DFT results

Calculations on L12 PtAu3 with MACE-MPA-0 (machine-learned potential) yield a cell volume of 69.66 Å³ and a number of atoms in the cell of 4.
Calculations on rocksalt KCl in Fm-3m with PBE yield a cell volume of 260.1 Å³ and a number of atoms in the cell of 8.
With PBEsol, we obtain for NaRaAl4O6N in P6_3mc a cell volume (Z = 2) of 328.1 Å³.
With HSE06, we obtain for YHTe in P-6m2 a cell volume of 58.05 Å³, a number of formula units Z of 1 and a volume per atom of 19.35 Å³.
With r2SCAN, we obtain for Cs2SnBr6 in Fm-3m a cell volume (Z = 4) of 1323 Å³ and a volume per atom of 36.74 Å³.
With r2SCAN, we obtain for Rb2PbTe2 in Ibam a cell volume of 944.0 Å³ and a number of formula units Z of 4.
With r2SCAN, we obtain for LaCoSn2 in Cmcm a cell volume of 749.8 Å³ and a number of formula units Z of 8.
With HSE06, we obtain for Cs2SiP2 in Ibam a cell volume of 672.6 Å³, a number of formula units Z of 4 and a volume per atom of 33.63 Å³.
Calculations on Rb3Au3P2 in R-3m with r2SCAN+rVV10 yield a cell volume (hexagonal axes, 24 atoms) of 678.5 Å³.
Calculations on Tl2NpF6 in P4_2/mnm with r2SCAN+U yield a cell volume (18 atoms) of 414.9 Å³.
With SevenNet-0+D3(BJ) (machine-learned potential), we obtain for CuZrWO6 in P4_2nm a cell volume of 214.6 Å³ and a number of formula units Z of 2.
Calculations on La3Co2Ga5Sn4 in Immm with PBE yield a cell volume (Z = 2) of 616.6 Å³.
Calculations on Tl2SeO3 in C2/m with r2SCAN+rVV10 yield a cell volume (24 atoms) of 469.2 Å³.
With r2SCAN+rVV10, we obtain for Y2ReAl3 in P6_3/mmc a cell volume (12 atoms) of 232.4 Å³.
With r2SCANh, we obtain for Rb3La3Ta4NbReO21 in P1 a cell volume (Z = 2) of 1004 Å³.
With r2SCAN+rVV10, we obtain for BiOBrCl2 in C2/m a cell volume (20 atoms) of 474.2 Å³.
Calculations on BaCu2O4 in P4/mnc with r2SCAN yield a cell volume (Z = 2) of 220.6 Å³ and a volume per atom of 15.76 Å³.
With r2SCAN, we obtain for SrGeTeO6 in P312 a cell volume of 121.6 Å³ and a number of formula units Z of 1.
Calculations on Hf2C in P-3m1 with r2SCAN+D3(BJ)-ATM yield a cell volume (Z = 1) of 49.01 Å³.
With MACE-MPA-0+D3(BJ) (machine-learned potential), we obtain for InGa3SeS3 in P3m1 a cell volume (8 atoms) of 191.9 Å³.
With LAK, we obtain for Ru2AuGa in P4/mmm a cell volume of 61.60 Å³ and a number of atoms in the cell of 4.
With PBE+U, we obtain for CsRbCrO3 in Cmce a cell volume of 1032 Å³ and a number of atoms in the cell of 48.
Calculations on Hf4GaAlC2 in P-6m2 with LDA yield a cell volume of 125.6 Å³ and a number of atoms in the cell of 8.
With r2SCAN, we obtain for Sc2CoGe6 in C2/m a cell volume (36 atoms) of 626.0 Å³.
Calculations on NiPt in Pmmm with r2SCAN yield a cell volume (Z = 6) of 158.0 Å³.
Calculations on Ta3Al2 in P4/mbm with EAM (force field) yield a cell volume (10 atoms) of 175.1 Å³.
With HSE06, we obtain for SrAl2O4 in P2_1/c a cell volume (Z = 8) of 761.0 Å³.
With r2SCAN, we obtain for MnGa in Cmcm a cell volume (Z = 4) of 117.1 Å³.
With PET-OMat-S (machine-learned potential), we obtain for full-Heusler VCo2Sn a cell volume of 217.7 Å³, a number of atoms in the cell of 16 and a volume per atom of 13.61 Å³.
Calculations on NbW3 in Immm with MACE-MPA-0 (machine-learned potential) yield a cell volume (16 atoms) of 264.3 Å³.
Calculations on CaCdCu4O6 in Pmm2 with r2SCAN yield a cell volume of 144.3 Å³ and a number of atoms in the cell of 12.
With PET-OMat-S (machine-learned potential), we obtain for Ga4AlN5 in Imm2 a cell volume of 230.5 Å³, a number of atoms in the cell of 20 and a volume per atom of 11.53 Å³.